Calculated properties

We ran DFT-LDA on an Ir3Pt(11-20) slab (#166) (t_film = 5.5 Å) (remark: doubtful: it includes the strain energy of another functional's geometry) and found that its E_surf is 3.72 J m-2.
When a KDyCdTe3(0 1 0) slab (#63) is calculated with r2SCAN+rVV10, the E_surf is 0.27 J m-2.
We ran r2SCAN meta-GGA on a MgAl2SiP4(1 0 2) slab (#121) and found that its E_surf is 0.97 J m-2.
We ran r2SCAN meta-GGA on a Sc2Cr4Si5(0 1 0) slab (#72) (Si-terminated, with Cr beneath) and found that its E_surf is 1.85 J m-2.
When the (011) surface of Cd2P2O7 (P-1) (ending in half a plane of O over Cd) is calculated with r2SCAN meta-GGA, the E_surf is 0.45 J m-2.
When a SnPtO4(1 1 0) slab (#109) (t_film = 4.6 Å) is calculated with HISS+SOC (remark: doubtful: it includes the strain energy of another functional's geometry), the E_surf is 1.84 J m-2.
When a C12H8N4S4Zn(1 0 0) slab (#15) (S-terminated, with CH beneath) is calculated with r2SCAN+rVV10, the E_surf is 0.11 J m-2.
We ran r2SCAN+U on a ScCrF6(1 0 0) slab (#225) (F-terminated, with ScCrF4 beneath) and found that its E_surf is 0.74 J m-2.